Simulation summary

Task: estimate the HSE06 result for TaRhBa2O6 (space group P63/mmc).
Answer: electronic permittivity 4.90, refractive index 2.21, birefringence 0.090, reflectance below the gap 0.142 and electronic polarisability 18.6 Å³ per formula unit